First-principles data

Compound, Symmetry, Case, Functional, Remark, Result
Ga2TeS2, Cc, "S on Ga's site, site 4a at 0 0.07 0", r2SCAN+rVV10 with HSE06 band edges, -, E(2-/3-) - E_VBM 1.94 eV; E_CBM - E(2-/3-) 0.59 eV
ZnBe2Se3, Cc, "Li on Be's site, site 4a at 0.0 0.25 0.5", r2SCAN with HSE06 band edges, -, E(0/1-) - E_VBM 0.10 eV; E_CBM - E(0/1-) 3.43 eV
BeCdSi2P4, I-4, silicon on the beryllium site, HSE06, further charges may be stable, E(2+/1+) - E_VBM 1.27 eV; E_CBM - E(2+/1+) 0.79 eV; E(1+/0) - E_VBM 1.67 eV; E_CBM - E(1+/0) 0.39 eV
SrLaAgSe2S, Cmcm, Se vacancy, DD-RSH-CAM, further charges may be stable, E(2+/1+) - E_VBM 1.36 eV; E_CBM - E(2+/1+) 1.19 eV; E(1+/0) - E_VBM 1.75 eV; E_CBM - E(1+/0) 0.81 eV
MnAlSi, I4mm, hydrogen interstitial defect, r2SCAN with HSE06 band edges, -, E(1+/0) - E_VBM 1.45 eV; E_CBM - E(1+/0) 0.60 eV
CdS (cadmium sulphide), P63mc, "chlorine dopant on a sulfur site, Wyckoff position 2a (0, 0, 0.13)", HSE06, -, E(1+/0) - E_VBM 2.14 eV; E_CBM - E(1+/0) 0.03 eV
AgInSeS, Cc, N on Se's site, r2SCAN+rVV10 with HSE06 band edges, -, E(0/1-) - E_VBM 0.48 eV; E_CBM - E(0/1-) 0.74 eV
Sr2TaN3, C2/c, Sr on Ta's site, DD-RSH-CAM, -, E(0/3-) - E_VBM 2.89 eV; E_CBM - E(0/3-) 1.11 eV
BiMg2O2(PO4), Pnma, "Mg vacancy, site 4c at 0.41 0.25 0.8", HSE06, further charges may be stable, E(2+/1+) - E_VBM 0.96 eV; E_CBM - E(2+/1+) 4.13 eV; E(1+/2-) - E_VBM 1.34 eV; E_CBM - E(1+/2-) 3.74 eV